Calculated properties

According to r2SCAN, Ca$_{4}$PBiCl$_{2}$ (No. 10) has a conventional cell volume of 226.7 Å³ and a number of formula units Z of 1. At the AM05 level, USi$_{3}$ (No. 221) shows a conventional cell volume (Z = 1) of 62.52 Å³. According to r2SCAN+rVV10, GeSbSe (P-3m1) has a conventional cell volume of 166.7 Å³, a number of formula units Z of 2 and a volume per atom of 27.79 Å³. According to AM05, RuSi$_{2}$ (No. 225) has a conventional cell volume of 178.6 Å³, a number of atoms in the cell of 12 and a volume per atom of 14.88 Å³.